formula	space group	method	result
HfCrN	P4/nmm, tetragonal	DFT (r2SCAN)	E<sub>hull</sub> 68 meV per atom; atomisation energy per atom 6.09 eV per atom; density of states at the Fermi energy 0.45 per eV per atom; Sommerfeld constant without mass enhancement 3.15 mJ/(mol K²); volumetric mass density 11.1 g/cm3; formation enthalpy with spin-orbit coupling -1.209 eV per atom
CuPd<sub>4</sub>Y<sub>2</sub>P<sub>3</sub>	P-4m2, tetragonal	DFT (r2SCAN)	E<sub>hull</sub> 107 meV per atom; atomisation energy per atom 4.78 eV per atom; density of states at the Fermi energy 0.37 per eV per atom; Sommerfeld constant without mass enhancement 8.6 mJ/(mol K²); volumetric mass density 7.54 g/cm3
Al<sub>4</sub>Ra	I4/mmm, tetragonal	DFT (r2SCAN)	E<sub>hull</sub> 0.0 meV per atom; atomisation energy per atom 3.35 eV per atom; density of states at the Fermi energy 0.23 per eV per atom; Sommerfeld constant without mass enhancement 2.65 mJ/(mol K²); volumetric mass density 4.49 g/cm3; formation enthalpy with spin-orbit coupling -0.190 eV per atom
Mo<sub>3</sub>Ta	Cmmm, orthorhombic	DFT (r2SCAN)	E<sub>hull</sub> 11 meV per atom; atomisation energy per atom 6.34 eV per atom; density of states at the Fermi energy 0.47 per eV per atom; Sommerfeld constant without mass enhancement 4.40 mJ/(mol K²); volumetric mass density 12.06 g/cm3; formation enthalpy with spin-orbit coupling -0.133 eV per atom
Hf3NiAl3Ge2	P-62m	DFT (r2SCAN)	E<sub>hull</sub> 38 meV per atom; atomisation energy per atom 5.32 eV per atom; density of states at the Fermi energy 0.40 per eV per atom; Sommerfeld constant without mass enhancement 8.46 mJ/(mol K²); volumetric mass density 9.21 g/cm3; formation enthalpy with spin-orbit coupling -0.620 eV per atom
Al<sub>2</sub>RhLa<sub>8</sub>	Immm, orthorhombic	DFT (r2SCAN)	E<sub>hull</sub> 50 meV per atom; atomisation energy per atom 4.32 eV per atom; density of states at the Fermi energy 0.98 per eV per atom; Sommerfeld constant without mass enhancement 25.4 mJ/(mol K²); volumetric mass density 6.38 g/cm3
Au<sub>3</sub>Ta	P-6m2, hexagonal	DFT (r2SCAN)	E<sub>hull</sub> 63 meV per atom; atomisation energy per atom 4.57 eV per atom; density of states at the Fermi energy 0.43 per eV per atom; Sommerfeld constant without mass enhancement 4.04 mJ/(mol K²); volumetric mass density 18.16 g/cm3; formation enthalpy with spin-orbit coupling -0.023 eV per atom
LaRh2Ir3	P6/mmm	DFT (r2SCAN)	E<sub>hull</sub> 29 meV per atom; atomisation energy per atom 6.42 eV per atom; density of states at the Fermi energy 1.11 per eV per atom; Sommerfeld constant without mass enhancement 15.66 mJ/(mol K²); volumetric mass density 14.55 g/cm3; formation enthalpy with spin-orbit coupling -0.402 eV per atom
AlAu<sub>6</sub>Ag<sub>5</sub>	Cmmm, orthorhombic	DFT (r2SCAN)	E<sub>hull</sub> 23 meV per atom; atomisation energy per atom 3.32 eV per atom; density of states at the Fermi energy 0.28 per eV per atom; Sommerfeld constant without mass enhancement 7.8 mJ/(mol K²); volumetric mass density 14.11 g/cm3; formation enthalpy with spin-orbit coupling -0.117 eV per atom
Y<sub>4</sub>PTeSe<sub>2</sub>	P2/m, monoclinic	r2SCAN+rVV10	E<sub>hull</sub> 42 meV per atom; atomisation energy per atom 5.52 eV per atom; density of states at the Fermi energy 0.36 per eV per atom; Sommerfeld constant without mass enhancement 6.80 mJ/(mol K²); volumetric mass density 5.62 g/cm3; formation enthalpy with spin-orbit coupling -1.915 eV per atom
Al<sub>4</sub>InAg<sub>3</sub>Ba<sub>2</sub>	P-4m2, tetragonal	DFT (r2SCAN)	E<sub>hull</sub> 95 meV per atom; atomisation energy per atom 3.21 eV per atom; density of states at the Fermi energy 0.51 per eV per atom; Sommerfeld constant without mass enhancement 12.0 mJ/(mol K²); volumetric mass density 5.62 g/cm3
AuZr<sub>2</sub>C	Cmcm, orthorhombic	DFT (r2SCAN)	E<sub>hull</sub> 0.0 meV per atom; atomisation energy per atom 6.44 eV per atom; density of states at the Fermi energy 0.61 per eV per atom; Sommerfeld constant without mass enhancement 5.80 mJ/(mol K²); volumetric mass density 9.76 g/cm3; formation enthalpy with spin-orbit coupling -0.850 eV per atom
PtNiHf<sub>2</sub>	P2<sub>1</sub>/m, monoclinic	DFT (r2SCAN)	E<sub>hull</sub> 5 meV per atom; atomisation energy per atom 6.62 eV per atom; density of states at the Fermi energy 0.52 per eV per atom; Sommerfeld constant without mass enhancement 4.92 mJ/(mol K²); volumetric mass density 14.58 g/cm3; formation enthalpy with spin-orbit coupling -0.863 eV per atom
Zr<sub>4</sub>MgSc	P2<sub>1</sub>/m, monoclinic	DFT (r2SCAN)	E<sub>hull</sub> 108 meV per atom; atomisation energy per atom 4.67 eV per atom; density of states at the Fermi energy 1.33 per eV per atom; Sommerfeld constant without mass enhancement 18.78 mJ/(mol K²); volumetric mass density 5.15 g/cm3
PtCs<sub>4</sub>H<sub>6</sub>	Im-3m, cubic	r2SCAN+rVV10	E<sub>hull</sub> 73 meV per atom; atomisation energy per atom 2.46 eV per atom; density of states at the Fermi energy 0.40 per eV per atom; Sommerfeld constant without mass enhancement 10.3 mJ/(mol K²); volumetric mass density 3.54 g/cm3; formation enthalpy with spin-orbit coupling -0.348 eV per atom
Zn<sub>3</sub>Sr<sub>2</sub>Ba<sub>2</sub>Si<sub>5</sub>	P-6m2, hexagonal	DFT (r2SCAN)	E<sub>hull</sub> 34 meV per atom; atomisation energy per atom 3.43 eV per atom; density of states at the Fermi energy 0.29 per eV per atom; Sommerfeld constant without mass enhancement 8.2 mJ/(mol K²); volumetric mass density 4.35 g/cm3
Sn<sub>3</sub>AgPt<sub>4</sub>Ca<sub>2</sub>	P-4m2, tetragonal	DFT (r2SCAN)	E<sub>hull</sub> 78 meV per atom; atomisation energy per atom 4.66 eV per atom; density of states at the Fermi energy 0.52 per eV per atom; Sommerfeld constant without mass enhancement 12.3 mJ/(mol K²); volumetric mass density 10.23 g/cm3; formation enthalpy with spin-orbit coupling -0.677 eV per atom
Ce3Pr4PmN8	R-3m	DFT (r2SCAN)	E<sub>hull</sub> 2 meV per atom; density of states at the Fermi energy 0.52 per eV per atom; Sommerfeld constant without mass enhancement 19.7 mJ/(mol K²); volumetric mass density 7.59 g/cm3; net magnetic moment excluding the Pr and Pm 4f moments 0.00 μB per formula unit
CrHfSb<sub>4</sub>	Cm, monoclinic	DFT (r2SCAN)	E<sub>hull</sub> 125 meV per atom; atomisation energy per atom 3.50 eV per atom; density of states at the Fermi energy 0.48 per eV per atom; Sommerfeld constant without mass enhancement 6.78 mJ/(mol K²); volumetric mass density 8.25 g/cm3; formation enthalpy with spin-orbit coupling -0.161 eV per atom
Co<sub>3</sub>Ti<sub>4</sub>Y<sub>2</sub>N<sub>3</sub>	C2/c, monoclinic	DFT (r2SCAN)	E<sub>hull</sub> 138 meV per atom; atomisation energy per atom 5.67 eV per atom; density of states at the Fermi energy 0.65 per eV per atom; Sommerfeld constant without mass enhancement 18.4 mJ/(mol K²); volumetric mass density 6.14 g/cm3
pyrite-type copper ditelluride (CuTe2)	-	DFT (r2SCAN)	E<sub>hull</sub> 56 meV per atom; atomisation energy per atom 2.82 eV per atom; density of states at the Fermi energy 0.60 per eV per atom; Sommerfeld constant without mass enhancement 4.26 mJ/(mol K²); volumetric mass density 7.24 g/cm3; formation enthalpy with spin-orbit coupling -0.003 eV per atom
IrCoMg<sub>2</sub>Ge<sub>2</sub>	Ibam, orthorhombic	DFT (r2SCAN)	E<sub>hull</sub> 46 meV per atom; atomisation energy per atom 4.18 eV per atom; density of states at the Fermi energy 0.43 per eV per atom; Sommerfeld constant without mass enhancement 6.12 mJ/(mol K²); volumetric mass density 7.55 g/cm3; formation enthalpy with spin-orbit coupling -0.333 eV per atom
Ag<sub>4</sub>BaF<sub>12</sub>	Im-3m, cubic	DFT (r2SCAN)	E<sub>hull</sub> 32 meV per atom; atomisation energy per atom 3.19 eV per atom; density of states at the Fermi energy 0.33 per eV per atom; Sommerfeld constant without mass enhancement 13.4 mJ/(mol K²); volumetric mass density 4.47 g/cm3
InAuLa	P-62m, hexagonal	DFT (r2SCAN)	E<sub>hull</sub> 0.0 meV per atom; atomisation energy per atom 4.12 eV per atom; density of states at the Fermi energy 0.44 per eV per atom; Sommerfeld constant without mass enhancement 3.09 mJ/(mol K²); volumetric mass density 9.80 g/cm3; formation enthalpy with spin-orbit coupling -0.889 eV per atom
Fe<sub>3</sub>Y<sub>2</sub>Ge<sub>4</sub>	Cmce, orthorhombic	DFT (r2SCAN)	E<sub>hull</sub> 117 meV per atom; atomisation energy per atom 4.59 eV per atom; density of states at the Fermi energy 0.47 per eV per atom; Sommerfeld constant without mass enhancement 9.99 mJ/(mol K²); volumetric mass density 6.91 g/cm3
SnSc<sub>2</sub>Y	Cmcm, orthorhombic	DFT (r2SCAN)	E<sub>hull</sub> 23 meV per atom; atomisation energy per atom 4.41 eV per atom; density of states at the Fermi energy 0.65 per eV per atom; Sommerfeld constant without mass enhancement 6.08 mJ/(mol K²); volumetric mass density 4.70 g/cm3; formation enthalpy with spin-orbit coupling -0.550 eV per atom
Ga<sub>3</sub>RhY<sub>2</sub>	Cm, monoclinic	DFT (r2SCAN)	E<sub>hull</sub> 37 meV per atom; atomisation energy per atom 4.53 eV per atom; density of states at the Fermi energy 0.58 per eV per atom; Sommerfeld constant without mass enhancement 8.22 mJ/(mol K²); volumetric mass density 6.89 g/cm3
MnSbTe	P3m1, trigonal	r2SCAN+rVV10	E<sub>hull</sub> 198 meV per atom; atomisation energy per atom 3.10 eV per atom; density of states at the Fermi energy 0.42 per eV per atom; Sommerfeld constant without mass enhancement 3.00 mJ/(mol K²); volumetric mass density 6.72 g/cm3; formation enthalpy with spin-orbit coupling -0.182 eV per atom
ZrSBr	Pmmn, orthorhombic	r2SCAN+rVV10	E<sub>hull</sub> 0.0 meV per atom; atomisation energy per atom 5.28 eV per atom; density of states at the Fermi energy 0.36 per eV per atom; Sommerfeld constant without mass enhancement 2.58 mJ/(mol K²); volumetric mass density 4.64 g/cm3
GaCo<sub>3</sub>Mn<sub>2</sub>	P-3m1, trigonal	DFT (r2SCAN)	E<sub>hull</sub> 25 meV per atom; atomisation energy per atom 4.10 eV per atom; density of states at the Fermi energy 0.60 per eV per atom; Sommerfeld constant without mass enhancement 8.46 mJ/(mol K²); volumetric mass density 8.49 g/cm3
PtY<sub>2</sub>La	Pnma, orthorhombic	DFT (r2SCAN)	E<sub>hull</sub> 23 meV per atom; atomisation energy per atom 5.19 eV per atom; density of states at the Fermi energy 0.80 per eV per atom; Sommerfeld constant without mass enhancement 7.56 mJ/(mol K²); volumetric mass density 7.15 g/cm3; formation enthalpy with spin-orbit coupling -0.718 eV per atom
ZnPd<sub>6</sub>Sr<sub>2</sub>As	C2/m, monoclinic	DFT (r2SCAN)	E<sub>hull</sub> 101 meV per atom; atomisation energy per atom 3.85 eV per atom; density of states at the Fermi energy 0.32 per eV per atom; Sommerfeld constant without mass enhancement 7.5 mJ/(mol K²); volumetric mass density 7.62 g/cm3